Computed values

r2SCAN predicts that RhTaTi$_{2}$ (P4/mmm, #123) has an orbital-resolved DOS at E$_{F}$ for Ti 3d (eV⁻¹ per Ti atom) of 0.91, an orbital-resolved DOS at E$_{F}$ for Ta 5d (eV⁻¹ per Ta atom) of 0.68 and an orbital-resolved DOS at E$_{F}$ for Rh 4d (eV⁻¹ per Rh atom) of 0.41.
r2SCAN gives Pd$_{20}$Y$_{3}$P$_{6}$ (Fm$\bar{3}$m, #225) an orbital-resolved DOS at E$_{F}$ for Y 4d (eV⁻¹ per Y atom) of 0.50, an orbital-resolved DOS at E$_{F}$ for Pd 4d (eV⁻¹ per Pd atom) of 0.27 and an orbital-resolved DOS at E$_{F}$ for P 3p (eV⁻¹ per P atom) of 0.40.
r2SCAN gives RuTi$_{3}$S$_{6}$ (R$\bar{3}$, #148) an orbital-resolved DOS at E$_{F}$ for Ti 3d (eV⁻¹ per Ti atom) of 1.18, an orbital-resolved DOS at E$_{F}$ for Ru 4d (eV⁻¹ per Ru atom) of 0.77 and an orbital-resolved DOS at E$_{F}$ for S 3p (eV⁻¹ per S atom) of 0.10.
r2SCAN+rVV10 gives Sr$_{8}$Sb$_{5}$S (I$\bar{4}$, #82) an orbital-resolved DOS at E$_{F}$ for Sr 4d (eV⁻¹ per Sr atom) of 0.22, an orbital-resolved DOS at E$_{F}$ for Sb 5s (eV⁻¹ per Sb atom) of 0.005, an orbital-resolved DOS at E$_{F}$ for Sb 5p (eV⁻¹ per Sb atom) of 1.06 and an orbital-resolved DOS at E$_{F}$ for S 3p (eV⁻¹ per S atom) of 0.055.